DFT results

crystal, symmetry, method, hole mass (in the ab plane) [m_e], hole mass (along c) [m_e]
AcMgTcO6, No. 149, DFT (r2SCAN), 4.3, 1.8